Calculated properties

TlFeNaO<sub>3</sub> (Fddd, no. 70)
functional: DFT (r2SCAN)
net magnetic moment: 0.00 μB per formula unit

Sc4Mn4SiGe3 (Pm)
functional: DFT (PBEsol)
remark: not the ground state
net moment per formula unit: 7.49 μB

InAu<sub>2</sub>Ce (Fm-3m, no. 225)
functional: AM05
remark: other calculations of this phase find no net moment
net magnetic moment: 0.55 μB per formula unit

rhombohedral Ti2CaBaO6 (No. 146)
functional: DFT (r2SCAN)
magnetic moment per formula unit: 0.00 μB

Cd<sub>2</sub>TlCsCl<sub>6</sub> (P-6m2, no. 187)
functional: DFT (r2SCAN)
magnetic moment: 0.00 μB/formula unit

TlAg2CuF8 (I-4)
functional: DFT (r2SCAN)
total magnetic moment: 2.00 μB per formula unit

Ge5TeSe4 (Cm)
functional: r2SCAN+rVV10
net moment: 0.00 μB/formula unit

SnZnTm (P6<sub>3</sub>/mmc, no. 194)
functional: DFT (r2SCAN)
remark: doubtful: the cells may be in different spin or electronic states, so their differences needn't come from the stated change; another spin order may be lower
magnetic moment: 1.43 μB/formula unit

GaMoO<sub>3</sub> (P2<sub>1</sub>/m, no. 11)
functional: rVV10
remark: not the ground state
total spin moment per formula unit: 3.00 μB

Pd<sub>8</sub>GdLa<sub>3</sub>Cd<sub>4</sub> (R-3m, no. 166)
functional: LDA (VWN)
remark: another spin order may be lower
magnetic moment: 7.10 μB/formula unit

Bi4SnS7 (P-3m1)
functional: HSE06+D3
total magnetic moment per formula unit: 0.00 μB

tetragonal Au2SmSi2 (No. 139)
functional: DFT (r2SCAN)
remark: 4f moments left out
net moment per formula unit: 0.00 μB

BiTiLa<sub>2</sub>O<sub>6</sub> (R3, no. 146)
functional: hybrid DFT (HSE06)
remark: another spin order may be lower
magnetic moment per formula unit: 1.0 μB

Zn3SnSe5 (C222)
functional: r2SCAN+rVV10
magnetic moment: 0.00 μB per formula unit

NaCu2Ga3 (Cmcm)
functional: DFT (r2SCAN)
net magnetic moment: 0.00 μB/formula unit

Bi<sub>25</sub>O<sub>24</sub>Cl<sub>27</sub> (P1, no. 1)
functional: r2SCAN+rVV10
net magnetic moment: 0.00 μB/formula unit